Computed values

We ran r2SCAN+rVV10 on C6H6N2S [No. 14] and found that its zz component of the S electric-field-gradient tensor in its principal axis system is -18.1 ×10²¹ V/m², its electric field gradient asymmetry η at the sulfur nucleus is 1, its S NQCC (absolute value) is 30.3 MHz and its highest-frequency S NQR line is 17.5 MHz.
We ran r2SCAN on the (111) facet of distrontium germanide [No. 225] and found that its surface IP is 2.46 eV.